MgCd2Se3 (No. 36) was studied in PET-OMat-S (machine-learned potential), where its cell volume V (24 atoms) equals 692.9 Å³ and its volume per atom equals 28.87 Å³.
Within DFT-PBEsol, ZnCdGeSiAs4 (I-4) is found to have a cell volume V of 369.6 Å³ and a number of formula units Z of 2.